compound	space group	method	result
YbAgSb	P63mc	DFT-r2SCAN	cell volume V 146.2 Å³; number of formula units Z 2; volume per atom 24.36 Å³
Zn5MgO6	P-3m1	MACE-MPA-0 (machine-learned potential)	cell volume V 121.1 Å³; number of formula units Z 1